Calculated properties

Ag2 Ba1 Te2 (I4/mmm) / r²SCAN / magnetic moment 0.00 μB/formula unit
HfMnTe4 (P-3m1) / MGGAC (remark: another spin order may be lower) / magnetic moment 3.02 μB/formula unit
EuSi2 (I41/amd) / r²SCAN (remark: other calculations of this phase find no net moment) / magnetic moment 6.91 μB/formula unit
F3 Li1 Mg1 (R3c) / r²SCAN / magnetic moment 0.00 μB/formula unit